DFT results

At the DFT-PBEsol level, Hf2NbCN2 (Imm2) shows a volume of the conventional unit cell of 135.8 Å³ and a number of atoms in the cell of 12.
According to DFT-r2SCAN, cubic perovskite PbHfO3 (remark: doubtful) has a volume of the conventional unit cell (5 atoms) of 69.87 Å³.
According to SevenNet-l3i5 (machine-learned potential), CdGa2Se4 (P-42m) has a volume of the conventional unit cell (7 atoms) of 189.2 Å³ and a volume per atom of 27.03 Å³.
According to DFT (LDA), hexagonal As1 Mg1 Na1 (P-6m2) has a volume of the conventional unit cell of 73.18 Å³ and a number of atoms in the cell of 3.
According to DFT-r2SCAN, triclinic Nb3 O24 Sc11 (P1) has a volume of the conventional unit cell of 431.7 Å³, a number of formula units Z of 1 and a volume per atom of 11.36 Å³.
At the PET-OMAD-S (machine-learned potential) level, Zn2Si (Fm-3m) shows a volume of the conventional unit cell (Z = 4) of 196.7 Å³.
According to DFT-r2SCAN, cubic Al1 Co2 Ru1 (Fm-3m) has a volume of the conventional unit cell of 197.7 Å³ and a number of atoms in the cell of 16.
At the PET-OMat-S (machine-learned potential) level, orthorhombic Hf1 O4 Sn1 (Cmmm) shows a volume of the conventional unit cell (Z = 2) of 152.2 Å³.
At the r2SCAN+rVV10 level, monoclinic F6 Sn2 Zn1 (C2/m) shows a volume of the conventional unit cell (18 atoms) of 257.6 Å³.
According to DFT-r2SCAN, tetragonal Cu1 Ge3 La2 Ni4 (P-4m2) has a volume of the conventional unit cell of 168.0 Å³ and a number of formula units Z of 1.
According to DFT (LDA), β-Sn (I41/amd) has a volume of the conventional unit cell of 106.7 Å³ and a number of atoms in the cell of 4.
At the GFN1-xTB (tight binding) level, AlGa5P6 (Cm) shows a volume of the conventional unit cell of 535.5 Å³ and a number of atoms in the cell of 24.